Rb2Se3 (Cmc21), gap: G0W0, wavelength: 480, thickness: 500; an independent-particle absorption spectrum (r²SCAN+rVV10, shifted to G0W0's gap); real part of the complex refractive index at 480 nm 2.72; birefringence Δn at 480 nm 1.277